DFT results

Q: What does r²SCAN give for Ce2ClH2P (P-3m1)?
A: The cell volume is 110.2 Å³ and the number of atoms in the cell is 6.

Q: What does LDA give for Hg2SSe (R-3m)?
A: The cell volume (hexagonal axes) is 252.1 Å³ and the number of formula units Z is 3.

Q: What does r²SCAN+rVV10 give for CdPb4SSe4 (I-4m2)?
A: The cell volume (20 atoms) is 719.3 Å³.

Q: What does PET-OMat-S (machine-learned potential) give for Ga4AlP2Sb3 (R3m)?
A: The cell volume (hexagonal axes, 30 atoms) is 790.2 Å³ and the volume per atom is 26.34 Å³.

Q: What does PET-OMat-S+D3(BJ) (machine-learned potential) give for HfPdSi (Pnma)?
A: The cell volume is 188.8 Å³, the number of atoms in the cell is 12 and the volume per atom is 15.74 Å³.

Q: What does r²SCAN+U give for AsO3V (Pnma)?
A: The cell volume (Z = 4) is 217.4 Å³.

Q: What does PET-OMat-S (machine-learned potential) give for BaCu2Sb2Se6 (P-1)?
A: The cell volume (11 atoms) is 357.3 Å³.

Task: estimate the rigid-ion Morse (force field) result for CoNd2O4 (Fmmm) (remark: not the ground state).
Answer: cell volume 380.4 Å³ and number of formula units Z 4

Q: What does LDA give for antifluorite sodium oxide?
A: The cell volume is 159.1 Å³, the number of atoms in the cell is 12 and the volume per atom is 13.26 Å³.

Task: estimate the r²SCAN result for Al2Au3Mg4Pd (C2).
Answer: cell volume 367.2 Å³ and number of atoms in the cell 20

Task: estimate the PET-OMat-S (machine-learned potential) result for CuAgHgSiTe4 (I-4).
Answer: cell volume 488.7 Å³ and number of formula units Z 2

Q: What does MACE-MPA-0 (machine-learned potential) give for orthorhombic calcium chloride (Pnnm) (remark: doubtful)?
A: The cell volume is 175.5 Å³ and the number of atoms in the cell is 6.

Q: What does PET-OMat-S (machine-learned potential) give for Ga4N7Y3 (C2/m)?
A: The cell volume is 346.2 Å³ and the number of atoms in the cell is 28.

Task: estimate the HSE result for GaIn4N6Sc (C2/m).
Answer: cell volume (Z = 2) 282.8 Å³ and volume per atom 11.79 Å³

Task: estimate the SevenNet-l3i5 (machine-learned potential) result for CdF6He2Hf (Fm-3m).
Answer: cell volume (Z = 4) 617.0 Å³ and volume per atom 15.42 Å³

Task: estimate the r²SCAN result for Sc2SeSi (I41/amd).
Answer: cell volume 328.5 Å³ and number of atoms in the cell 16

Task: estimate the GGA-PBEsol result for ilmenite nickel titanate (remark: not the ground state).
Answer: cell volume (hexagonal axes) 293.7 Å³ and number of formula units Z 6

Q: What does r²SCAN give for LaBiTe (Pnma)?
A: The cell volume is 399.9 Å³, the number of atoms in the cell is 12 and the volume per atom is 33.33 Å³.

Q: What does r²SCAN give for CuMn2Sb3 (P-4m2)?
A: The cell volume (6 atoms) is 115.6 Å³ and the volume per atom is 19.27 Å³.

Task: estimate the GGA-PBEsol result for InZr3 (P63/mmc).
Answer: cell volume (8 atoms) 173.0 Å³

Q: What does GGA-PBE give for MnPSi (Cmce)?
A: The cell volume (48 atoms) is 595.2 Å³ and the volume per atom is 12.40 Å³.

Q: What does HSE give for GeTe8Ti3 (P2)?
A: The cell volume is 331.4 Å³ and the number of formula units Z is 1.

Q: What does r²SCAN+U give for Ni3Mn3V4O16 (R32)?
A: The cell volume (hexagonal axes, Z = 6) is 1761 Å³.

Q: What does GGA-PBE give for Al2GaInO6 (R3)?
A: The cell volume (hexagonal axes) is 300.3 Å³ and the number of formula units Z is 3.

Task: estimate the r²SCAN+rVV10 result for InSbSe3 (R-3).
Answer: cell volume (hexagonal axes, 30 atoms) 817.5 Å³ and volume per atom 27.25 Å³

Task: estimate the HSE result for CHf3SiTa (Aem2).
Answer: cell volume 384.6 Å³ and number of formula units Z 4

Q: What does r²SCANh give for calcium orthostannate (Pbam)?
A: The cell volume is 181.0 Å³ and the number of formula units Z is 2.

Q: What does r²SCAN+U give for BaF2NiO (P4/mmm)?
A: The cell volume (Z = 1) is 67.60 Å³.

Task: estimate the EAM (force field) result for MgPt2Ni (I4/mmm) (remark: doubtful: it relaxed to a cell whose proportions differ from the given one's by over 8%).
Answer: cell volume (Z = 2) 118.9 Å³ and volume per atom 14.86 Å³

Task: estimate the LDA result for D019 Ni3Sn.
Answer: cell volume (Z = 2) 96.43 Å³ and volume per atom 12.05 Å³

Task: estimate the r²SCAN result for BiNa3Se4 (Cmmm) (remark: doubtful: it relaxed to a cell whose proportions differ from the given one's by over 8%).
Answer: cell volume (Z = 2) 411.7 Å³ and volume per atom 25.73 Å³

Task: estimate the GGA-PBEsol result for hexagonal vanadium disilicide.
Answer: cell volume 112.0 Å³ and number of formula units Z 3